rhombohedral In₄Se₃S [R3m] by PET-MAD-S 1.6+D3(BJ) (machine-learned potential) → unit cell volume (hexagonal axes) 682.5 Å³, number of formula units Z 3
rhombohedral Sc₂InAl₂N₅ [R3m] by DFT-r2SCAN → unit cell volume (hexagonal axes) 311.7 Å³, number of formula units Z 3